[DFT-HSE06] monoclinic Y2Co2RhSi (No. 12): unit cell volume = 188.4 Å³, number of atoms in the cell = 12
[DFT-HSE06] tetragonal YInSc2Te2 (No. 99): unit cell volume = 158.8 Å³, number of atoms in the cell = 6
[DFT-PBEsol] Cs2NaCuO2 (C2/m): unit cell volume (Z = 2) = 354.9 Å³, volume per atom = 29.58 Å³
[DFT-PBE] orthorhombic Fe2Ti4Ge5 (No. 72): unit cell volume = 656.0 Å³, number of formula units Z = 4, volume per atom = 14.91 Å³
[DFT-r2SCAN] tetragonal Cu2SnS4 (No. 82): unit cell volume = 292.3 Å³, number of atoms in the cell = 14
[DFT-PBE] tetragonal Nb4WSi (No. 124): unit cell volume (12 atoms) = 211.1 Å³
[DFT-r2SCAN] tetragonal Fe3BN3 (No. 99): unit cell volume (Z = 1) = 68.74 Å³
[DFT-HSE06] SrIn2P2 (P63/mmc): unit cell volume (Z = 2) = 262.9 Å³